1. ordered Ge₁.₇₅Si₀.₂₅C in #156: PET-MAD-S 1.6 (machine-learned potential) unit cell volume 180.6 Å³, number of atoms in the cell 12
2. Ca1 Ru1 Si2 Zn1 in #119: HSE06 unit cell volume 168.1 Å³, number of atoms in the cell 10
3. Ba1 C2 Ru2 in #139: r2SCAN unit cell volume (Z = 2) 164.1 Å³
4. S1 Sb2 Se1 Te1 in #12: vdW-DF2 unit cell volume (20 atoms) 646.6 Å³
5. ScIn2Sn in P4/mmm: r2SCAN unit cell volume (4 atoms) 93.00 Å³
6. Ge1 Mg2 O6 Si1 in #12: rSCAN unit cell volume 171.6 Å³, number of formula units Z 2
7. Al1 Ni4 Si1 in #187: SevenNet-l3i5 (machine-learned potential) unit cell volume (Z = 1) 67.35 Å³
8. In1 Sc1 Se2 in #194: r2SCAN unit cell volume (Z = 2) 203.1 Å³
9. C1 La1 Re2 Si1 in #63: PET-OMat-S (machine-learned potential) unit cell volume (Z = 4) 331.8 Å³
10. 1T-stannic selenide: r²SCAN+rVV10 unit cell volume (3 atoms) 79.01 Å³
11. S7 Se2 in #152: r²SCAN+rVV10 unit cell volume (27 atoms) 747.9 Å³
12. Cl1 H1 S1 Ti1 in #160: r²SCAN+D3(BJ) unit cell volume (hexagonal axes, 12 atoms) 174.5 Å³